With DFT (r2SCAN), we obtain for Sc4As3Te [#65] a unit-cell volume of 346.7 Å³ and a number of atoms in the cell of 16.
Calculations on Mo15SnCa16O48 [#2] with r²SCAN+U yield a unit-cell volume of 961.6 Å³ and a number of atoms in the cell of 80.
With DFT (r2SCAN), we obtain for V3Ti4LiN8 [#166] a unit-cell volume (hexagonal axes) of 438.2 Å³, a number of atoms in the cell of 48 and a volume per atom of 9.130 Å³.
Calculations on Al4GaInCdLa [#99] with DFT (r2SCAN) yield a unit-cell volume (8 atoms) of 175.0 Å³ and a volume per atom of 21.87 Å³.
Calculations on Fe3Mn [#187] with DFT (LDA) yield a unit-cell volume (4 atoms) of 38.61 Å³ and a volume per atom of 9.653 Å³.
Calculations on CoSrLiO3 [#123] with r²SCAN+U yield a unit-cell volume (Z = 2) of 143.2 Å³.
Calculations on LiSb3O4Cl2 [#38] with SevenNet-l3i5+D3(BJ) (machine-learned potential) yield a unit-cell volume of 322.8 Å³ and a number of atoms in the cell of 20.
Calculations on PrO2 [#225] with DFT (PBE) yield a unit-cell volume of 187.2 Å³ and a number of atoms in the cell of 12.
Calculations on LaGeTeO6 [#149] with DFT (PBEsol) yield a unit-cell volume (9 atoms) of 122.6 Å³ and a volume per atom of 13.62 Å³.
With r²SCAN+rVV10, we obtain for 1T-nickel ditelluride a unit-cell volume (Z = 1) of 67.86 Å³.
Calculations on CaMnO3 (calcium manganite) [#63] with r²SCAN+U yield a unit-cell volume (20 atoms) of 206.4 Å³.
Calculations on Ba2Pt2Pd2P3 [I-4m2] with DFT (r2SCAN) yield a unit-cell volume of 366.1 Å³ and a number of formula units Z of 2.